DFT-r2SCAN gives In$_{2}$N [P-3m1, no. 164] (remark: the magnetic order is undecided) a net magnetic moment μ of 0.00 μ_B/atom.